CaPdAl (P-62m) was studied in r2SCAN, where its energy above hull equals 52 meV/atom, its cohesive energy equals 3.96 eV/atom, its states at Fermi level equals 0.48 per eV per atom, its unenhanced Sommerfeld coefficient equals 3.36 mJ/(mol K²) and its density equals 4.77 g/cm³.